Simulation summary

## Al7Sb2Te8 (space group P1)
r2SCAN+rVV10 results
cell volume (34 atoms): 1106 Å³
volume per atom: 32.53 Å³

## InGaAlSb3 (space group Cm)
SevenNet-0 (machine-learned potential) results
conventional cell volume (12 atoms): 386.6 Å³
volume per atom: 32.21 Å³

## Nb6Ti7 (space group R-3m)
DFT-PBEsol results
unit-cell volume (hexagonal axes): 656.8 Å³
number of atoms in the cell: 39
volume per atom: 16.84 Å³

## Mg2PBr (space group P-6m2)
TPSS results
volume of the unit cell: 99.47 Å³
number of formula units Z: 1

## NbMnRuIr (space group F-43m)
SevenNet-l3i5 (machine-learned potential) results
unit-cell volume (16 atoms): 243.1 Å³

## AgMg2AlS4 (space group Pmn21)
HSE06+D3 results
cell volume: 340.3 Å³
number of atoms in the cell: 16
volume per atom: 21.27 Å³

## ordered SrSb1.5As0.5P (space group P1)
PET-OMat-S (machine-learned potential) results
conventional cell volume: 233.5 Å³
number of atoms in the cell: 8
volume per atom: 29.18 Å³

## CoC (space group P63/mmc)
r2SCAN+rVV10 results
conventional cell volume: 31.72 Å³
number of formula units Z: 2
volume per atom: 7.930 Å³